First-principles data

PBEsol+DMFT gives ScNiCu (space group Cmcm, No. 63) an electronic specific-heat coefficient γ of 5.958 mJ/(mol K²).